Calculated properties

rhombohedral PdPtSi4 (space group R-3m) by DFT (PBE) => unit cell volume (hexagonal axes, Z = 3) 281.2 Å³, volume per atom 15.62 Å³
ScLiO2 (space group P63/mmc) by HSE06 hybrid DFT => volume of the unit cell 100.0 Å³, number of formula units Z 2
triclinic NbScFeO6 (space group P1) by r2SCAN+U => unit-cell volume 110.5 Å³, number of atoms in the cell 9, volume per atom 12.28 Å³
cubic spinel SnCd2O4 by r2SCAN meta-GGA => volume of the unit cell (Z = 8) 783.3 Å³
RbBa3N (space group P63/mmc) by r2SCAN+rVV10 => unit-cell volume (Z = 2) 535.2 Å³
Y3Sc2Al3O12 (space group Ia-3d) by revPBE+D3 => cell volume V 1878 Å³, number of formula units Z 8
NiPdAg2O4 (space group P2/m) by PBE0 => volume of the conventional unit cell (Z = 1) 100.3 Å³
tetragonal Sn4PbS5 (space group I4/mmm) by PET-OMAD-S (machine-learned potential) => conventional cell volume 480.9 Å³, number of atoms in the cell 20
orthorhombic ZnGdCsTe3 (space group Cmcm) by LAK => volume of the conventional unit cell 930.2 Å³, number of formula units Z 4, volume per atom 38.76 Å³
Li2TlCl3 (space group P-4m2) by r2SCAN meta-GGA => unit-cell volume (6 atoms) 138.7 Å³
hexagonal SiSn (space group P63mc) by DFT-LDA => cell volume V 104.7 Å³, number of formula units Z 2
tetragonal GaInIr2Ca4N2 (space group I4/mmm) by r2SCAN meta-GGA => volume of the unit cell 387.7 Å³, number of formula units Z 2